Simulation summary

Crystal, Symmetry, Method, Remark, Result
monoclinic Ti2WCoSi4, "Pm, no. 6", DFT (PBEsol), -, cell volume (8 atoms) 108.5 Å³; volume per atom 13.56 Å³
Sn2CuIn, P4/mmm, PET-OMAD-S (machine-learned potential), doubtful: it relaxed to a cell whose proportions differ from the given one's by over 8%, unit cell volume 88.38 Å³; number of atoms in the cell 4
monoclinic LuC2, "C2/m, no. 12", PET-OMat-S (machine-learned potential), -, unit cell volume 147.9 Å³; number of atoms in the cell 12
monoclinic CaZrF6, "P21/m, no. 11", r2SCAN+rVV10, -, unit cell volume 187.8 Å³; number of formula units Z 2; volume per atom 11.74 Å³
MnAl2B, Cmcm, r2SCAN meta-GGA, -, unit cell volume (Z = 4) 188.0 Å³
tetragonal Mo2AlSi2, "I4/mmm, no. 139", r2SCAN meta-GGA, -, unit cell volume 141.7 Å³; number of formula units Z 2
trigonal MgCdZn4O6, "P3m1, no. 156", CHGNet 0.3.0 (machine-learned potential), -, cell volume V (Z = 1) 157.3 Å³
cubic Na4H3Cl, "Pm-3m, no. 221", PET-OMAD-S (machine-learned potential), -, unit cell volume (Z = 1) 138.9 Å³
GeSiC2, R3m, RPBE, -, unit cell volume (hexagonal axes) 145.9 Å³; number of formula units Z 3; volume per atom 12.15 Å³
PdSe, P63mc, r2SCAN+rVV10, -, unit cell volume (4 atoms) 85.86 Å³; volume per atom 21.47 Å³
tetragonal B4AsPSb2, "P-42m, no. 111", DFT (PBEsol), -, unit cell volume (8 atoms) 120.4 Å³
orthorhombic HfZrN2, "Pmmn, no. 59", DFT (PBEsol), -, unit cell volume 92.55 Å³; number of formula units Z 2; volume per atom 11.57 Å³